{"compound": "SrS3O10", "space_group": "P21/c", "method": "r²SCAN", "calculated minimum direct band gap [eV]": 5.94}
{"compound": "cubic Bi4Au3Nd3", "space_group": "I-43d, no. 220", "method": "r2SCAN+rVV10", "mean atomic volume [Å3/atom]": 27}
{"compound": "orthorhombic Au2Sr", "space_group": "Imma, no. 74", "method": "r²SCAN", "D(EF) [per eV per atom]": 0.28}
{"compound": "cubic InLa7", "space_group": "Fm-3m, no. 225", "system": "uniaxially strained by +4.5% along [110], zero transverse strain", "method": "PBEsol", "average nearest-neighbour interatomic distance [Å]": 3.550, "smallest first-neighbour distance of lanthanum [Å]": 3.550, "maximum first-shell La–neighbour separation r_max [Å]": 3.710}
{"compound": "ScBC", "space_group": "P63/mmc", "method": "r²SCAN", "formation energy per atom [eV/atom]": -0.7}
{"compound": "ZnTe(110) with a tetragonal PbTiO3(100) overlayer", "method": "r2SCAN+rVV10 with HSE06 band edges", "VBO (PbTiO3 relative to ZnTe) [eV]": -1.09, "CBO (PbTiO3 relative to ZnTe) [eV]": -0.265}
{"compound": "trigonal ordered WTe0.5Se1.5", "space_group": "P3m1, no. 156", "method": "r²SCAN", "remark": "signs depend on the cell's orientation", "second harmonic generation (SHG) coefficient d33 [pm/V]": 25.2, "second harmonic generation (SHG) coefficient d22 [pm/V]": -13.9, "second harmonic generation (SHG) coefficient d31 [pm/V]": 4.99}
{"compound": "Tl4Mg3Cl10", "space_group": "I4/mmm", "method": "r2SCAN+SOC", "spin-splitting energy ΔE (VB) [meV]": 0.00, "VB spin-splitting coefficient α [eV Å]": 0.00, "conduction band spin-splitting energy [meV]": 0.00, "k-linear conduction-band spin-splitting coefficient [eV Å]": 0.00}
{"compound": "tetragonal CrPdSbO6", "space_group": "P42nm, no. 102", "method": "r2SCAN+SOC", "local orbital moment on Pd for spin quantisation along the c axis [μB]": 0.000, "local orbital moment on Cr for spin quantisation along the c axis [μB]": -0.021, "orbital moment per Pd atom (M ∥ a) [μB]": 0.003, "orbital moment per Cr atom (M ∥ a) [μB]": -0.025}
{"compound": "triclinic WCrF7", "space_group": "P-1, no. 2", "method": "r2SCAN+U+rVV10", "remark": "the magnetic order is undecided", "magnetic moment per atom [μ_B/atom]": 0.4}
{"compound": "Ca2MgPtO6", "space_group": "P21/c", "system": "at 600 K", "method": "r²SCAN", "median mean free path (MFP) of heat-conducting phonons [nm]": 14, "median heat-carrier speed [km/s]": 3.2, "median τph (heat carriers) [ps]": 4.0}
{"compound": "Ba2MgHfS5", "space_group": "Cmc21", "method": "r2SCAN+rVV10", "formation energy per atom [eV/atom]": -2.1}
{"compound": "NaTmS2(10-14)/CuBS2(110)", "method": "r2SCAN+rVV10", "work of separation (WoS) [J/m^2]": 0.36, "shortest distance across the interface [Å]": 2.29, "interface dipole potential step ΔV [eV]": -0.25}
{"compound": "orthorhombic GaCl2F", "space_group": "Immm, no. 71", "method": "r²SCAN", "magnetic moment per atom [μ_B/atom]": 0.0}
{"compound": "trigonal V2TiSrO8", "space_group": "P-3m1, no. 164", "system": "P-3m1 before relaxation", "method": "HSE06", "calculated band gap Eg [eV]": 3.8}
{"compound": "orthorhombic Ga2BaO4", "space_group": "Ama2, no. 40", "system": "holes", "method": "HSE06+SOC", "S (600 K, doping 1e+18 cm⁻³) [μV K⁻¹]": 790, "S (600 K, doping 1e+19 cm⁻³) [μV K⁻¹]": 592, "S (600 K, doping 1e+20 cm⁻³) [μV K⁻¹]": 395, "S (600 K, doping 1e+21 cm⁻³) [μV K⁻¹]": 204}
{"compound": "Zr8NbBi2", "space_group": "C2/m", "method": "r²SCAN", "C11 [GPa]": 137, "C12 [GPa]": 69.7, "C13 [GPa]": 72.6, "C22 [GPa]": 162, "C23 [GPa]": 62.5, "C33 [GPa]": 182}
{"compound": "tetragonal Pd6MoMg", "space_group": "P4/mmm, no. 123", "method": "r²SCAN", "D(EF) [per eV per atom]": 0.34}
{"compound": "orthorhombic CoCdBr4", "space_group": "C2221, no. 20", "method": "r2SCAN+U+rVV10", "energy above hull (E_hull) [meV atom⁻¹]": 82, "ρ [g/cc]": 4.46}
{"compound": "Be(0001)/InVO4(011)", "method": "r2SCAN+rVV10", "remark": "this method failed a lab check: work of separation", "work of separation (WoS) [J/m^2]": 2.23}
{"compound": "a-Ta–Al–Hf–Si–O (14.5 at.% Ta, 11.8 at.% Al, 4.3 at.% Hf, 2.3 at.% Si and 67.1 at.% O)", "method": "r2SCAN+rVV10", "remark": "a learned potential made the glass; this method failed its lab check; its conductivities tend to be low", "κAF(600 K) [W/mK]": 0.861}
{"compound": "monoclinic TcO2", "method": "r²SCAN", "mean onsite force constant of the technetium atoms [N/m]": 454, "mean onsite force constant of the oxygen atoms [N/m]": 250}
{"compound": "Ag2Mg2TeO6", "space_group": "C2/m", "system": "electrons", "method": "HSE06+SOC", "S (900 K, doping 1e+18 cm⁻³) [μV K⁻¹]": -553, "S (900 K, doping 1e+19 cm⁻³) [μV K⁻¹]": -356, "S (900 K, doping 1e+20 cm⁻³) [μV K⁻¹]": -171}
{"compound": "orthorhombic LiK2CsGe3Si (011) surface", "space_group": "Pnma, no. 62", "method": "r²SCAN", "remark": "perhaps lowered by a distortion", "surface formation energy [J/m^2]": 0.3}